First-principles data

orthorhombic TcP3(100) on a cubic AlAs(111)A substrate by r2SCAN+rVV10 with HSE06 band edges -> valence band discontinuity ΔEv (positive if higher in the film) 0.34 eV, conduction band discontinuity ΔEc (positive if higher in the film) -0.69 eV
Ca7Rh20B14 (space group Fmmm) by r2SCAN -> mean Bader effective charge QB of Ca 1.39 e, mean Bader effective charge QB of Rh -0.44 e, mean Bader effective charge QB of B -0.07 e
Na2CaMg(PO4)2 (space group P21/c) by r2SCAN -> absolute value of the nuclear quadrupole coupling constant of magnesium 3.75 MHz, highest pure quadrupole resonance frequency of magnesium 1.12 MHz
P4mm BaTiO3(100) on I41/amd ZrSiO4(100) by r2SCAN+rVV10 -> ideal work of separation (W_sep) 1.15 J/m², minimum interfacial distance 1.91 angstrom
HfTi4VN6 (space group P3m1) by PET-OMat-S (machine-learned potential) -> VRH shear modulus G 148.4 GPa, isotropic Young's modulus in the Voigt–Reuss–Hill (VRH) scheme 374.2 GPa, elastic stiffness coefficient c11 441.9 GPa, elastic stiffness coefficient c12 151.8 GPa, elastic stiffness coefficient c13 183.8 GPa, elastic stiffness coefficient c33 427.8 GPa
Ba2CdGa2O6 (space group C2/m) by MACE-MPA-0 (machine-learned potential) -> V/N 16.9 Å³/atom
Ti3Ru (space group Immm), (112)-oriented surface by r2SCAN -> surface formation energy 2.26 J/m²
Bi2OSe2 (space group C2/m) by strained cells' levels (r2SCAN, without spin-orbit coupling) -> deformation potential constant E1 for electrons 2.4 eV
Ta2Fe3Ga (space group P63/mmc) by r2SCAN -> net spin moment 0.00 μB per atom
RbEuCl3 (space group R3c) by r2SCAN+rVV10 -> E_above_hull 53 meV/atom, cohesive energy (E_coh) 4.02 eV per atom, density ρ 3.46 g/cm^3
K2Th2PuTe6 (space group C2/m) by r2SCAN+rVV10 -> plasma energy 0.65 eV, r.m.s. Fermi speed 1.13 ×10⁵ m/s, ρ·λ 184 ×10⁻¹⁶ Ω m², minimum plasma frequency 0.46 eV, maximum Drude plasma frequency 0.76 eV, product of resistivity and electron mean free path along the most favourable axis 134 ×10⁻¹⁶ Ω m²
BeZnGe2As4 (space group I-42m) by HSE06 with spin–orbit coupling -> electron effective mass along the lightest direction 0.13 m_0, electron effective mass along the heaviest direction 0.15 m_0, electron density-of-states effective mass 0.22 m_0, NC (300 K) 2.6e+18 cm^-3, effective mass (holes) 0.32 m_0, smallest eigenvalue of the hole effective mass tensor 0.28 m_0
Pr3Os (space group Pnma) by r2SCAN -> G 18.4 GPa, Young modulus 49.0 GPa, transverse contraction ratio 0.33, density ρ 8.36 g/cm^3, bulk modulus under hydrostatic loading 48.3 GPa, universal anisotropy index (5G_V/GR + KV/KR − 6) 0.70
PtPd8As2 (space group C2/m), (110)-oriented surface, 7.7 Å thick layer by r2SCAN -> average distance from each atom to its closest neighbor 2.474 angstrom, slab thickness between the outermost nuclei 7.266 angstrom, smallest interatomic separation 2.423 angstrom
HgBeS2 (space group I-42d), holes by r2SCAN with spin–orbit coupling -> maximum S²σ/τ at 300 K 16 ×10¹⁰ W/(m K² s), maximum S²σ/τ at 600 K 43 ×10¹⁰ W/(m K² s), maximum S²σ/τ at 900 K 60 ×10¹⁰ W/(m K² s)
MgPdGa (space group I4mm) by PBEsol -> E_f -0.58 eV per atom